At the r²SCAN level, BaGeF6 (space group R-3) shows a unit cell volume (hexagonal axes, 24 atoms) of 327.4 Å³ and a volume per atom of 13.64 Å³.

At the EAM (force field) level, Pd4Ni4Pt (space group I4/mmm) shows a cell volume (Z = 2) of 236.4 Å³.

At the r2SCAN+D3(BJ) level, Ti3VC3N (space group R3m) shows a volume of the unit cell (hexagonal axes) of 228.4 Å³ and a number of atoms in the cell of 24.

According to PBEsol, GaAlAs2 (space group P2/m) has a unit cell volume of 187.1 Å³, a number of formula units Z of 2 and a volume per atom of 23.39 Å³.

At the r2SCAN+D4 level, N3Cl (chlorine azide) (space group Cmc2_1) shows a volume of the unit cell of 301.8 Å³ and a number of formula units Z of 4.

At the HSE06 level, MgTe (magnesium telluride) (space group Fm-3m) shows a unit cell volume (8 atoms) of 207.9 Å³ and a volume per atom of 25.99 Å³.

At the PBE level, wurtzite InN (space group P63mc) shows a cell volume (Z = 2) of 64.37 Å³.

According to RPBE, ordered Ga0.75Al0.25N (space group P-43m) has a unit cell volume of 96.20 Å³ and a number of atoms in the cell of 8.

At the PBE level, Sc3Fe5C2 (space group P4/mbm) shows a conventional cell volume (20 atoms) of 236.4 Å³.

According to PBE+D3(BJ), ordered W0.25Mo0.75S2 (space group Pmm2) has a unit-cell volume of 208.1 Å³, a number of atoms in the cell of 12 and a volume per atom of 17.34 Å³.

At the PBE level, Hf2TiN3 (space group P2/m) shows a unit cell volume of 132.9 Å³, a number of formula units Z of 2 and a volume per atom of 11.07 Å³.

At the r²SCAN level, calcium ferrite-type magnesium aluminium oxide shows a unit cell volume of 239.4 Å³, a number of atoms in the cell of 28 and a volume per atom of 8.550 Å³.

According to MACE-MPA-0 (machine-learned potential), RuPt2NiSi4 (space group Pm) has a cell volume V of 113.9 Å³ and a number of atoms in the cell of 8.

At the PBEsol level, Zr4TiZn (space group P4/mmm) shows a cell volume of 119.4 Å³, a number of formula units Z of 1 and a volume per atom of 19.90 Å³.

According to PET-OMAD-S (machine-learned potential), rock-salt AgCl (space group Fm-3m) has a volume of the conventional unit cell of 161.6 Å³, a number of atoms in the cell of 8 and a volume per atom of 20.19 Å³.

According to HSE06, InAlGa3BP6 (space group Cm) has a conventional cell volume of 471.1 Å³ and a number of atoms in the cell of 24.

At the RPBE level, BaCd2S3 (space group Cmmm) shows a volume of the unit cell (Z = 2) of 364.2 Å³ and a volume per atom of 30.35 Å³.

At the r2SCAN+rVV10 level, Rb2NbCl5F (space group I4mm) shows a cell volume V (Z = 2) of 481.0 Å³ and a volume per atom of 26.72 Å³.

According to MACE-MPA-0+D3(BJ) (machine-learned potential), SnBr4 (space group I4/mmm) has a cell volume V (Z = 2) of 316.3 Å³.

At the r²SCAN level, ScNb3C4 (space group Pm-3m) shows a volume of the conventional unit cell of 91.20 Å³ and a number of atoms in the cell of 8.

At the HSE06 level, IrCu2In3 (space group C2/m) shows a unit-cell volume (12 atoms) of 201.5 Å³.

According to r2SCAN+D4, ZnO2 (zinc dioxide) (space group Pa-3) has a conventional cell volume of 114.7 Å³ and a number of formula units Z of 4.

According to HSE06, RbO4I (space group I4_1/a) has a volume of the conventional unit cell of 473.3 Å³, a number of formula units Z of 4 and a volume per atom of 19.72 Å³.

According to r²SCAN, K3CaHP2O8 (space group C2/m) has a cell volume of 417.3 Å³, a number of atoms in the cell of 30 and a volume per atom of 13.91 Å³.

According to r2SCAN+rVV10, C3H6K2N10O4 (space group P-1) has a cell volume V (50 atoms) of 542.5 Å³ and a volume per atom of 10.85 Å³.

According to HSE06, Sr2BiSbO6 (space group R-3) has a volume of the unit cell (hexagonal axes, 30 atoms) of 442.0 Å³.

At the PBE+D3 level, GaAlTe2 (space group P3m1) shows a unit-cell volume of 500.8 Å³ and a number of formula units Z of 4.

At the HSE06 level, Tl2Ge2O5 (space group Pbcn) shows a cell volume V of 683.3 Å³ and a number of formula units Z of 4.

According to LDA, Pb2O3 (space group R-3) (remark: doubtful: it relaxed to a cell whose proportions differ from the given one's by over 8%) has a conventional cell volume (hexagonal axes, 30 atoms) of 481.5 Å³ and a volume per atom of 16.05 Å³.

At the r²SCAN level, CdHg2ZnTe4 (space group I-4) shows a volume of the unit cell of 536.5 Å³, a number of formula units Z of 2 and a volume per atom of 33.53 Å³.

At the BLYP level, AlAsO4 (aluminum orthoarsenate) (space group F-43m) shows a unit cell volume (Z = 4) of 499.7 Å³.

According to PBEsol, ordered Mg0.625Zn0.375O (space group R3m) has a unit cell volume (hexagonal axes, 48 atoms) of 455.4 Å³.